Simulation summary

At the r²SCAN level, Cu₃RaO₄ in Cmmm shows a sizes of spin moments (with spin-orbit coupling, Cu) of 0.54 μB.
At the r2SCAN + SOC level, valence-band holes in ScYLa₂S₆ in P2₁/c shows a Seebeck coefficient at 600 K (doping 1e+18 per cm³) of 565 μV/K, a Seebeck coefficient at 600 K (doping 1e+19 per cm³) of 368 μV/K, a Seebeck coefficient at 600 K (doping 1e+20 per cm³) of 189 μV/K and a Seebeck coefficient at 600 K (doping 1e+21 per cm³) of 79 μV/K.
According to r²SCAN, BaPdIn3 in Cmcm has an interband ε2 (0.5 eV) of 68, an interband ε2 (0.75 eV) of 51, an interband ε2 (1 eV) of 39, an interband ε2 (1.25 eV) of 29, an interband ε2 (1.5 eV) of 21 and an interband ε2 (2 eV) of 13.
At the r²SCAN level, Sc₂PtB₃C₃Bi in R3 shows a shear modulus of 63 GPa and a Young's modulus of 160 GPa.